Simulation summary

orthorhombic bismuth trisulfide; rev-vdW-DF2; unit cell volume 499.3 Å³; number of atoms in the cell 20
NbCo6Ni5 in Cmmm; HISS (remark: doubtful: the cell isn't fully relaxed); unit cell volume 308.3 Å³; number of atoms in the cell 24; volume per atom 12.85 Å³
Au2ZnSiO4 in I-4; HSEsol; unit cell volume 204.8 Å³; number of atoms in the cell 16
Ag2CdGeSe2Te2 in Fmm2; MACE-MPA-0 (machine-learned potential); unit cell volume 971.6 Å³; number of atoms in the cell 32; volume per atom 30.36 Å³
Ta5Pb2C3 in R-3m; DFT-r2SCAN; unit cell volume (hexagonal axes) 457.1 Å³; number of atoms in the cell 30
MgS2 in Pa-3; SCAN; unit cell volume 225.3 Å³; number of atoms in the cell 12
Mg2Zn3CdSe4Te2 in Cm; DFT (LDA); unit cell volume (24 atoms) 613.7 Å³
HfFe6Ge6-type LuV6Sn6; DFT-r2SCAN; unit cell volume 237.1 Å³; number of formula units Z 1
barium pyroselenite in P2_1/c; DFT-r2SCAN; unit cell volume 526.1 Å³; number of atoms in the cell 32
IrVI6 in P-31m; r²SCAN+D4; unit cell volume 282.8 Å³; number of atoms in the cell 8
TaTiSe2Te2 in P3m1; rev-vdW-DF2; unit cell volume 148.5 Å³; number of formula units Z 1; volume per atom 24.75 Å³
Cd3IrO6 in R-3c; DFT-r2SCAN; unit cell volume (hexagonal axes) 850.2 Å³; number of formula units Z 6
Rh5Pt in Cmmm; HSEsol; unit cell volume (12 atoms) 161.3 Å³; volume per atom 13.44 Å³
SnGeSe3 in P-31m; r²SCAN+rVV10; unit cell volume 259.2 Å³; number of atoms in the cell 10
FeCoPt2Ni3 in P2/m; EAM (force field); unit cell volume 168.2 Å³; number of formula units Z 2
HfNi6Ga6 in Immm; DFT-r2SCAN; unit cell volume (Z = 2) 337.5 Å³
vanadium monophosphide in Pnma; DFT-r2SCAN; unit cell volume (8 atoms) 108.3 Å³
ordered Si0.5Sn0.5 in P3m1; DFT-r2SCAN; unit cell volume (12 atoms) 325.6 Å³
BiAsS3 in Pmn2_1; r²SCAN+D3(BJ)-ATM; unit cell volume 485.7 Å³; number of atoms in the cell 20
sursassite (Mn2Al3Si3O11(OH)3); revPBE+D3 (remark: D3 may have made this false); unit cell volume 456.0 Å³; number of formula units Z 2
SrZnHf2N4 in Cmcm; DFT-r2SCAN; unit cell volume (Z = 4) 415.4 Å³
Ti3Si in P4_2/n; DFT-r2SCAN; unit cell volume 523.8 Å³; number of atoms in the cell 32; volume per atom 16.37 Å³
iridium; DFT-PBE; unit cell volume 58.06 Å³; number of atoms in the cell 4
Mg2Ag3Ga3 in Pmmm; DFT-r2SCAN; unit cell volume (8 atoms) 139.0 Å³